- Ir1 Sn1 Te1 (P2₁/c): HSE06 unit cell volume (12 atoms) 267.2 Å³
- In6GaAsP2Sb4 (Cm): PBEsol unit cell volume 836.7 Å³, number of formula units Z 2
- L12 Mg3In (Pm-3m): revPBE conventional cell volume (4 atoms) 93.40 Å³
- SrZnUO5 (C2/c): r2SCAN unit cell volume (Z = 4) 494.7 Å³